According to DFT-r2SCAN, the (0001) surface of Ti<sub>2</sub>Co<sub>3</sub>Ga intermetallic (P-3m1, no. 164) (a half-occupied layer of Co termination above Ga and, on the other side, a half-occupied layer of Co termination above Ti) has a mean surface energy of 2.59 J/m² and a mean tensile surface stress averaged over directions of 2.1 N/m.
According to r²SCAN+rVV10, C<sub>3</sub>H<sub>3</sub>F<sub>3</sub>NNaO<sub>3</sub>S (Pnma, no. 62) has a mean electron effective mass of 4.80 electron masses.
At the DFT-r2SCAN level, ThWB4 (Cmmm) shows a resistivity times mean free path along worst axis of 30.9 ×10⁻¹⁶ Ω m².
At the DFT-HSE06 level, interstitial H in Ga3AlN4 (P-43m) shows a transition level above valence band (+1/-1) of 2.87 eV and a transition level below conduction band (+1/-1) of 0.76 eV.